| Formula | Space group | System | Method | Result |
|---|---|---|---|---|
| Cs$_2$KNa$_2$ReO$_6$ | C2/m | - | r2SCAN | field gradient Vzz (Re) 3.96 ×10²¹ V/m²; field gradient's asymmetry (Re) 0.54; quadrupole coupling size (Re) 186 MHz; highest NQR line (Re) 53.1 MHz |
| C4H8B8N2 | C2/c | - | r2SCAN+rVV10 | energy above hull 450 meV/atom; cohesive energy 4.95 eV/atom; density 1.29 g/cm³ |
| Li$_2$Fe$_2$TiO$_5$ | P1 | - | r2SCAN+U | energy above hull 45 meV/atom; density 4.57 g/cm³ |
| Sr$_2$GaTaO$_6$ (strontium gallium tantalate) | C2/m | at 600 K | r2SCAN | frequency below which heat is carried in 100 nm grains (50%) 148 cm-1 |